Calculated properties

Task: estimate the r2SCAN result for a neutral Pd vacancy in Ca5Pd2 in C2/c (Pd-rich).
Answer: E_f (unrelaxed) 1.96 eV and change in net magnetic moment 0.0 μB

Task: estimate the r2SCAN+rVV10 result for a neutral Se vacancy in 1T-SnSe2 in P-3m1 (Se-rich).
Answer: E_f (unrelaxed) 2.24 eV and change in net magnetic moment 0.0 μB

Task: estimate the r2SCAN result for neutral Va_O in alpha-La2W2O9 (Wyckoff position 2i (0.36, 0.2, 0.05), O-rich limit).
Answer: E_f (unrelaxed) 5.40 eV and change in net magnetic moment 0.0 μB

Task: estimate the r2SCAN result for neutral Va_Fe in YFe4P12 in Im-3, cubic (Fe-rich).
Answer: E_f (unrelaxed) 3.58 eV and change in net magnetic moment 0.0 μB

Q: What does r2SCAN give for a neutral In vacancy in InGa7N8 in Cm (In-rich)?
A: The E_f (unrelaxed) is 6.09 eV and the change in net magnetic moment is 3 μB.

Q: What does r2SCAN give for neutral Va_Y in YScO3 in Ibca, orthorhombic (Wyckoff position 8d at (0.25, 0.03, 0), in the Y-rich limit)?
A: The E_f (unrelaxed) is 15.15 eV and the change in net magnetic moment is 1 μB.

Task: estimate the r2SCAN result for neutral Va_B in BaSiB2Se6 in P1, triclinic (1a site (0.61, 0.47, 0.2), B-rich conditions).
Answer: E_f (unrelaxed) 2.87 eV and change in net magnetic moment 1 μB

Q: What does r2SCAN give for a neutral Ti vacancy in TiS in P-6m2 (Ti-rich)?
A: The E_f (unrelaxed) is 3.09 eV and the change in net magnetic moment is 0.0 μB.

Q: What does r2SCAN+rVV10 give for neutral Va_Pb in PbSnTe2 in R-3m, rhombohedral (Pb-rich)?
A: The E_f (unrelaxed) is 1.33 eV and the change in net magnetic moment is 0.0 μB.

Q: What does r2SCAN+rVV10 give for a neutral P vacancy in BaP2 in P21/c (site 4e at 0.32 0.63 0.97, P-rich)?
A: The E_f (unrelaxed) is 1.56 eV and the change in net magnetic moment is 1 μB.

Q: What does r2SCAN give for neutral Va_Ge in Sc3Co2Ge3 in Cmcm, orthorhombic (Wyckoff site 8f, x = 0, y = 0.12, z = 0.04, Ge-rich chemical potential)?
A: The E_f (unrelaxed) is 3.22 eV and the change in net magnetic moment is 1.4 μB.

Q: What does r2SCAN give for neutral Va_O in Ag3AsO4 in P-43n, cubic (O-rich)?
A: The E_f (unrelaxed) is 2.46 eV and the change in net magnetic moment is 0.0 μB.

Task: estimate the r2SCAN result for neutral Va_Bi in tetragonal β-Bi2O3 (Bi-rich).
Answer: E_f (unrelaxed) 8.14 eV and change in net magnetic moment 1 μB

Q: What does r2SCAN give for neutral Va_Ta in LaTaO4 in Cmc2_1, orthorhombic (Ta-rich)?
A: The E_f (unrelaxed) is 19.89 eV and the change in net magnetic moment is 1 μB.

Q: What does r2SCAN+rVV10 give for a neutral Ga vacancy in InGa2Sb3 in Cc (site 4a at 0.5 0.25 1.0, Ga-rich)?
A: The E_f (unrelaxed) is 2.75 eV.

Q: What does r2SCAN give for neutral Va_Nb in GeNb3O6 in P6_3/mcm, hexagonal (2a site (0, 0, 0.25), Nb-rich conditions) (remark: Another defect let the crystal relax to a form that is 14 meV per atom lower, so the crystal is unstable at 0 K)?
A: The E_f (unrelaxed) is 6.04 eV and the change in net magnetic moment is 0.0 μB.